Simulation summary

At the r2SCAN meta-GGA level, VZn3 (Pm-3m) shows a volume of the conventional unit cell (4 atoms) of 54.32 Å³.